First-principles data

When Al4 Cu1 In1 S8 (space group R3m) is calculated with SevenNet-0 (machine-learned potential), the unit-cell volume (hexagonal axes, 42 atoms) is 790.8 Å³ and the volume per atom is 18.83 Å³.

When Br6 Hg1 Li2 Mn1 (space group R3) is calculated with r2SCAN+U+rVV10, the unit-cell volume (hexagonal axes) is 747.0 Å³ and the number of atoms in the cell is 30.

When N2 Zr3 (space group R-3c) is calculated with DFT (PBEsol), the unit-cell volume (hexagonal axes) is 423.6 Å³ and the number of formula units Z is 6.

We ran PET-OMat-S (machine-learned potential) on Hf1 Ni1 Ti1 Zr1 (space group I4/mmm) and found that its unit-cell volume (Z = 4) is 287.3 Å³ and its volume per atom is 17.96 Å³.

When Ni1 Rh3 Zr8 (space group P422) is calculated with SevenNet-l3i5 (machine-learned potential), the unit-cell volume is 238.9 Å³ and the number of atoms in the cell is 12.

When Se3 W1 (space group Im-3) is calculated with DFT (r2SCAN), the unit-cell volume (32 atoms) is 716.3 Å³.

When Co1 Pd1 (space group P-3m1) is calculated with EAM (force field), the unit-cell volume (4 atoms) is 52.61 Å³.

We ran PET-OMAD-S (machine-learned potential) on Cu1 Hf1 In1 (space group Immm) and found that its unit-cell volume is 214.1 Å³ and its number of formula units Z is 4.

We ran hybrid DFT (HSE06) on Cd2 Mg2 S3 Se3 Zn2 (space group P1) and found that its unit-cell volume (Z = 1) is 291.6 Å³ and its volume per atom is 24.30 Å³.

When Hf3Zr6V4Co (space group P63/mmc) is calculated with DFT (PBE), the unit-cell volume is 539.8 Å³, the number of formula units Z is 2 and the volume per atom is 19.28 Å³.

We ran r2SCAN+rVV10 on Bi4 Cd1 In2 K2 (space group Cmce) and found that its unit-cell volume is 1135 Å³, its number of formula units Z is 4 and its volume per atom is 31.54 Å³.

We ran DFT (PBEsol) on Ag2 Ge1 S2 Te1 (space group Imm2) and found that its unit-cell volume (Z = 2) is 292.0 Å³.

We ran PBEsol+D3 on K2 P2 Rb2 Zn1 (space group R-3m) and found that its unit-cell volume (hexagonal axes, 21 atoms) is 720.5 Å³.

When CeNi2Al3 (space group P6/mmm) is calculated with DFT (r2SCAN), the unit-cell volume is 96.66 Å³ and the number of formula units Z is 1.

We ran DFT (r2SCAN) on Ag1 In5 Y6 (space group Cmmm) and found that its unit-cell volume (24 atoms) is 627.6 Å³.

We ran DFT (PBE) on Cu1 Rb1 Se1 (space group F-43m) and found that its unit-cell volume is 360.9 Å³, its number of formula units Z is 4 and its volume per atom is 30.07 Å³.

When Ge2 Hf1 O8 Si1 (space group P-1) is calculated with DFT (PBE), the unit-cell volume (Z = 1) is 120.3 Å³.

When Cu3 O16 P4 V1 (space group Pm) is calculated with DFT (r2SCAN), the unit-cell volume is 266.6 Å³ and the number of formula units Z is 1.

When As1 In2 P1 S6 (space group Pmmn) is calculated with DFT (r2SCAN), the unit-cell volume is 508.7 Å³ and the number of atoms in the cell is 20.

When In3 Mg1 Sc2 (space group P2/m) is calculated with hybrid DFT (HSE06), the unit-cell volume is 134.0 Å³ and the number of atoms in the cell is 6.

When Mg1 S3 Zn2 (space group P3m1) is calculated with SevenNet-l3i5 (machine-learned potential), the unit-cell volume (12 atoms) is 254.3 Å³.

When Co1 Ni2 Si6 (space group I4/mmm) is calculated with GFN1-xTB (tight binding), the unit-cell volume (18 atoms) is 259.4 Å³.

We ran DFT (r2SCAN) on Mg1 Pd4 Sb1 (space group Cmmm) and found that its unit-cell volume is 193.0 Å³, its number of atoms in the cell is 12 and its volume per atom is 16.08 Å³.

We ran r2SCAN+rVV10 on F7 H12 N5 O1 Ru1 Si1 (space group Pc) and found that its unit-cell volume is 470.9 Å³ and its number of atoms in the cell is 54.